wurtzite beryllium oxide, titanium diffusing interstitially, 2+ charge state, unpaired electrons: 2
functional: DFT-HSE06
remark: this method missed its lab check
E<sub>m</sub> in the (0 0 1) plane: 1.12 eV